First-principles data

hybrid DFT (HSE06) gives potassium at the lanthanum position (K_La) (15-fold site) in monoclinic LaPtSn2 in P2_1/m (1 in every 8 substituted) (remark: doubtful) an energy of substitution of 2.55 eV.
hybrid DFT (HSE06) gives germanium at the gallium position (Ge_Ga) (site 2 of 2) in trigonal Al2GaP3 in P3m1 (1 in every 8 substituted) (remark: doubtful: it includes the strain energy of another functional's geometry) an energy of substitution of 1.88 eV.
DFT (r2SCAN) predicts that cobalt at the nickel position (Co_Ni) in cubic AsNiZn in F-43m (1 in every 8 substituted) has an energy of substitution of 0.71 eV.
hybrid DFT (HSE06) gives K substituting for Sr in Sr2PdAg in P4/mmm (1 in 16) an energy of substitution of 0.91 eV.
r2SCAN+rVV10 predicts that silicon at the gallium position (Si_Ga) (site 3 of 7) in rhombohedral As4Ga7P2Sb in R3m (1 in every 21 substituted) (remark: doubtful) has an energy of substitution of 1.34 eV.
MACE-MPA-0 (machine-learned potential) gives lead at the strontium position (Pb_Sr) (10-fold site) in orthorhombic O3RuSr in C222_1 (1 in every 8 substituted) an energy of substitution of 4.00 eV.
hybrid DFT (HSE06) gives Ru substituting for Hf in 1T-HfTe2 in P-3m1 (1 in 9) (remark: doubtful: it includes the strain energy of another functional's geometry) an energy of substitution of 3.01 eV.
DFT (r2SCAN) predicts that Te substituting for Br in a sheet of Sc2O2ClBr (1 in 4) has an energy of substitution of 2.90 eV.